Computed values

orthorhombic Ta3N5(110) on a cubic MgAl2O4(111) substrate / r2SCAN+rVV10 with HSE06 band edges / VBM of the film relative to the substrate: 2.17 eV / CBM of the film relative to the substrate: -2.86 eV
c-BN(100) on an orthorhombic CoAsS(010) substrate / r2SCAN+rVV10 with HSE06 band edges / VBM of the film relative to the substrate: -0.34 eV / CBM of the film relative to the substrate: 3.66 eV
trigonal Ge2Sb2Te5(0001) on a cubic CdS(111)A substrate / r2SCAN+rVV10 with HSE06 band edges / VBM of the film relative to the substrate: 0.89 eV / CBM of the film relative to the substrate: -0.88 eV
cubic PbS(110) on an orthorhombic InVO4(001) substrate / r2SCAN+rVV10 with HSE06 band edges / VBM of the film relative to the substrate: 3.39 eV
cubic Si(110) on a cubic SiGe(110) substrate / hybrid DFT (HSE06) (remark: not checked against measurements) / VBM of the film relative to the substrate: -0.45 eV / CBM of the film relative to the substrate: -0.35 eV; vs expt.: the interface of Si with Si0.5Ge0.5: valence band offset 360 meV, or 0.36 eV (Si0.5Ge0.5's edge is the higher, film, strained, on unstrained Si (y = 0), error 60 meV, in situ x-ray photoemission), conduction band offset 30 meV (Si0.5Ge0.5's edge is the higher, film, strained, on unstrained Si (y = 0), error 60 meV, in situ x-ray photoemission)
rhombohedral AgInO2(11-20) on a hexagonal WS2(0001) substrate / r2SCAN+rVV10 with HSE06 band edges / VBM of the film relative to the substrate: -0.23 eV / CBM of the film relative to the substrate: -0.11 eV
hexagonal BN(0001) on a triclinic Te3SeO8(001) substrate / r2SCAN+rVV10 with HSE06 band edges / VBM of the film relative to the substrate: 0.49 eV / CBM of the film relative to the substrate: 2.09 eV
monoclinic InGa3N4(010) [wurtzite (11-20)] on a cubic MgS(100) substrate / r2SCAN+rVV10 with HSE06 band edges / VBM of the film relative to the substrate: 0.07 eV / CBM of the film relative to the substrate: -1.58 eV
tetragonal Ga2AsP(001) [zincblende (100)] on a tetragonal SrS2(112) substrate / r2SCAN+rVV10 with HSE06 band edges / VBM of the film relative to the substrate: 0.44 eV / CBM of the film relative to the substrate: -0.17 eV
cubic BaZrO3(100) on a tetragonal PbF4(001) substrate / r2SCAN+rVV10 with HSE06 band edges / VBM of the film relative to the substrate: 2.72 eV / CBM of the film relative to the substrate: 3.64 eV
orthorhombic InGaN2(100) [wurtzite (11-20)] on a tetragonal AgAuF4(100) substrate / r2SCAN+rVV10 with HSE06 band edges / VBM of the film relative to the substrate: 0.13 eV / CBM of the film relative to the substrate: -0.58 eV
cubic ZnGa2O4(110) on a hexagonal SrP(10-10) substrate / r2SCAN+rVV10 with HSE06 band edges / VBM of the film relative to the substrate: -3.60 eV / CBM of the film relative to the substrate: -0.317 eV
orthorhombic antiperovskite Sr3SiO(010) on an anti-Ruddlesden-Popper Ca4P2O(001) substrate / r2SCAN+rVV10 with HSE06 band edges / VBM of the film relative to the substrate: 1.58 eV / CBM of the film relative to the substrate: 0.225 eV
cubic CaS(100) on a cubic Ba2MgWO6(100) substrate / r2SCAN+rVV10 with HSE06 band edges / VBM of the film relative to the substrate: 2.02 eV / CBM of the film relative to the substrate: 1.13 eV
rhombohedral SrZrN2(10-14) on a hexagonal MgTe(11-20) substrate / r2SCAN+rVV10 with HSE06 band edges / VBM of the film relative to the substrate: 1.19 eV / CBM of the film relative to the substrate: -0.77 eV
trigonal BaMg2Bi2(0001) on a tetragonal InGaAs2(100) [zincblende (110)] substrate / r2SCAN+rVV10 with HSE06 band edges / VBM of the film relative to the substrate: 0.658 eV / CBM of the film relative to the substrate: 0.669 eV
P-4m2 HgCdTe2(001) [zincblende (100)] on Fm-3m BaSe(100) / r2SCAN+rVV10 with HSE06 band edges / VBM of the film relative to the substrate: 0.68 eV / CBM of the film relative to the substrate: -1.55 eV
tetragonal InGaAs2(112) [zincblende (110)] on a cubic Ge(110) substrate, coincidence cell 3 / r2SCAN+rVV10 with dielectric-dependent hybrid r2SCAN band edges (remark: not checked against measurements) / VBM of the film relative to the substrate: -0.47 eV / CBM of the film relative to the substrate: -0.49 eV
tetragonal AlGaAs2(001) [zincblende (100)] on a tetragonal BiOF(001) substrate / r2SCAN+rVV10 with HSE06 band edges / VBM of the film relative to the substrate: 3.23 eV / CBM of the film relative to the substrate: 0.778 eV
F-43m AlSb(100) on I-42d CuInTe2(001), fit 3 / r2SCAN+rVV10 with HSE06 band edges (remark: not checked against measurements) / VBM of the film relative to the substrate: -0.40 eV / CBM of the film relative to the substrate: 0.33 eV
cubic CuBr(110) on a tetragonal ZnSiAs2(110) substrate / hybrid DFT (HSE06) (remark: this method missed its lab check) / VBM of the film relative to the substrate: -0.33 eV / CBM of the film relative to the substrate: 0.15 eV
orthorhombic RbO(011) on a rhombohedral Al2O3(0001) substrate / r2SCAN+rVV10 with HSE06 band edges / VBM of the film relative to the substrate: 2.39 eV / CBM of the film relative to the substrate: -2.30 eV
4H SiC(11-20) on C2/c Nb2O5(100) / r2SCAN+rVV10 with HSE06 band edges / VBM of the film relative to the substrate: 2.01 eV / CBM of the film relative to the substrate: 1.05 eV
cubic RbI(100) on a tetragonal BaTe3(001) substrate / r2SCAN+rVV10 with HSE06 band edges / VBM of the film relative to the substrate: -0.0574 eV / CBM of the film relative to the substrate: 3.17 eV